DFT results

r²SCAN predicts that L21 Fe2TiGe has a maximum phonon frequency ω_max at the Gamma point (no NAC) of 306 1/cm, a wavenumber of the softest optical phonon of 247 1/cm and a r.m.s. frequency √⟨ω²⟩ of the vibrational modes of 244 1/cm.